Simulation summary

According to r2SCAN, LaYTl₂S₄ (space group P2/m, No. 10) (+0.8% biaxial strain in the (001) plane) has a longest center-to-vertex distance in the S coordination polyhedron of 3.333 Å and a lattice strain Δd/d0 of the (001) planes of -0.666 %. At the r2SCAN level, Cs5K3S2Se2 (space group Cm) (+2.4% uniaxial strain along [100]) shows a longest center-to-vertex distance in the S coordination polyhedron of 3.601 Å and a mean transverse normal strain of -0.885 %. According to r2SCAN, Cu2ZnGeSTe3 (space group Amm2) (at 3 GPa) has a longest center-to-vertex distance in the S coordination polyhedron of 2.397 Å and a (V − V0)/V0 of -4.583 %. At the r²SCAN+D3(BJ) level, C14H12O8S4 (space group P-1) (-0.5% uniaxial strain along [001]) shows a longest center-to-vertex distance in the S coordination polyhedron of 1.759 Å.